{"formula": "V2CO", "sg": "P6_3/mmc, no. 194", "xc": "GGA-PBEsol", "unit-cell volume (Z = 2) [Å³]": 71.74, "volume per atom [Å³]": 8.967}
{"formula": "RbHg2MnCl8", "sg": "P-1", "xc": "r2SCAN+U+rVV10", "unit-cell volume (12 atoms) [Å³]": 311.5, "volume per atom [Å³]": 25.96}
{"formula": "Ba2SnS3F2", "sg": "Pnma, no. 62", "xc": "r²SCAN", "unit-cell volume (32 atoms) [Å³]": 769.3, "volume per atom [Å³]": 24.04}
{"formula": "Ta2CN2", "sg": "R-3m, no. 166", "xc": "r2SCAN+rVV10", "unit-cell volume (hexagonal axes) [Å³]": 187.7, "number of formula units Z": 3}
{"formula": "Sr2Lu2AgAuS6", "sg": "Amm2, no. 38", "xc": "MS0", "unit-cell volume [Å³]": 535.2, "number of atoms in the cell": 24, "volume per atom [Å³]": 22.30}
{"formula": "Na2TaNbO6", "sg": "P4/mmm, no. 123", "xc": "r²SCAN", "unit-cell volume [Å³]": 124.7, "number of formula units Z": 1, "volume per atom [Å³]": 12.47}
{"formula": "Ba3La2Bi3", "sg": "P6_3/mcm, no. 193", "xc": "r2SCAN+rVV10", "unit-cell volume (16 atoms) [Å³]": 628.5}
{"formula": "RuPdAs6", "sg": "Pn-3", "xc": "r²SCAN", "unit-cell volume (Z = 4) [Å³]": 625.0}